Simulation summary

The Sn–O complex (Sn_Hf–O_i) in monoclinic HfO2 in P21/c, #14 was studied in DFT (r2SCAN) (remark: the host may rearrange around Sn_Hf–O_i(-4)), where its association energy for (Sn_Hf–O_i)⁴⁻ from Sn_Hf²⁻ + O_i²⁻ (> 0 is attractive) equals -0.14 eV.